{"formula": "YScRuO6", "sg": "P-31c", "xc": "r²SCAN", "magnetic Curie temperature [K]": 214, "mean-field ordering temperature [K]": 276, "asymptotic Curie temperature [K]": 276, "magnon bandwidth [meV]": 98}